Simulation summary

| crystal | symmetry | method | result |
|---|---|---|---|
| Ni6Pt5 | P1 | r2SCAN meta-GGA | unit cell volume (Z = 1) 143.2 Å³ |
| Mg5TiSn2 | C222 | MACE-MPA-0 (machine-learned potential) | unit cell volume 345.7 Å³; number of formula units Z 2 |
| Sc3C2 | C2/m | r2SCAN meta-GGA | unit cell volume 315.8 Å³; number of formula units Z 4; volume per atom 15.79 Å³ |
| Cs2PbSe2 | C2/c | DFT (PBE) | unit cell volume (20 atoms) 901.0 Å³; volume per atom 45.05 Å³ |